r²SCAN and r²SCAN+rVV10 predicts that 3R-ZrCl2 (remark: signs depend on the cell's orientation) has a Pockels coefficient (r22) of 5.33 pm/V, a Pockels coefficient (r33) of 0.93 pm/V, a Pockels coefficient (r51) of 0.26 pm/V and a Pockels coefficient (r13) of 0.09 pm/V.
r²SCAN and r²SCAN+rVV10 gives YAsS3 (Ama2) (remark: signs depend on the cell's orientation) a Pockels coefficient (r42) of 7.14 pm/V, a Pockels coefficient (r23) of 7.02 pm/V, a Pockels coefficient (r33) of 6.71 pm/V, a Pockels coefficient (r51) of 0.59 pm/V and a Pockels coefficient (r13) of 0.49 pm/V.
r2SCAN meta-GGA gives SrCa3Sn4O12 (Pm, no. 6) (remark: signs depend on the cell's orientation) a Pockels coefficient (r11) of -0.21 pm/V, a Pockels coefficient (r62) of 0.20 pm/V, a Pockels coefficient (r51) of 0.17 pm/V, a Pockels coefficient (r42) of 0.15 pm/V, a Pockels coefficient (r31) of 0.10 pm/V and a Pockels coefficient (r53) of 0.08 pm/V.
r²SCAN and r²SCAN+rVV10 gives BaAu2SnSe4 (I222) (remark: signs depend on the cell's orientation) a Pockels coefficient (r41) of 5.02 pm/V, a Pockels coefficient (r52) of 3.91 pm/V and a Pockels coefficient (r63) of 1.79 pm/V.